DFT (r2SCAN) predicts that Ru₁₆Si₁₅Sn (space group Fm-3m) has a density of 8.85 g/cm³, an energy above competing phases of 47 meV/atom, a cohesive energy of 6.02 eV/atom and a states at Fermi level of 0.12 per eV per atom.